DFT results

Compound, Symmetry, Theory, Result
TaFeRu2, Fm-3m, r²SCAN, volume of the conventional unit cell 232.5 Å³; number of formula units Z 4
Pd4ZnAl, Pmn21, GGA-PBEsol, volume of the conventional unit cell 169.1 Å³; number of atoms in the cell 12